Computed values

FrK5Br6 in C2/m was studied in r2SCAN+rVV10, where its distance between the nearest potassium and bromine atoms equals 3.17 Å and its distance between the nearest francium and bromine atoms equals 3.54 Å.
Fe₇W₆ μ phase was studied in r2SCAN, where its shortest Fe–Fe distance equals 2.37 Å, its shortest W–W distance equals 2.50 Å and its distance between the nearest tungsten and iron atoms equals 2.63 Å.